| crystal | space group | functional | result |
|---|---|---|---|
| BaCaFeN2 | C2/m | r2SCAN meta-GGA | E$_{hull}$ 35 meV atom⁻¹; atomisation energy per atom 4.43 eV atom⁻¹; ρ$_{calc}$ 4.41 g/cm3 |
| Al(OH)2Cl·2H2O | C2/c | r2SCAN+rVV10 | E$_{hull}$ 8 meV atom⁻¹; atomisation energy per atom 4.08 eV atom⁻¹; ρ$_{calc}$ 1.81 g/cm3 |
| Rb$_{2}$CrCl$_{5}$·H$_{2}$O | Pnma | r2SCAN+U | E$_{hull}$ 0.0 meV atom⁻¹; ρ$_{calc}$ 2.81 g/cm3 |
| PuTl$_{3}$Sb$_{2}$Te$_{6}$ | C2/m | r2SCAN+rVV10 | E$_{hull}$ 9 meV atom⁻¹; atomisation energy per atom 3.12 eV atom⁻¹; ρ$_{calc}$ 7.56 g/cm3; formation energy E$_{f}$ calculated with spin–orbit coupling (SOC) -0.458 eV atom⁻¹ |